Calculated properties

Crystal  Space group  Theory  Result
ordered Ba1.5Ca0.5Ag2SeTeF2  I4mm, no. 107  HSE06  volume of the unit cell 737.1 Å³; number of atoms in the cell 32; volume per atom 23.04 Å³
Li5B4  P-3m1  r²SCAN  volume of the unit cell 114.7 Å³; number of formula units Z 1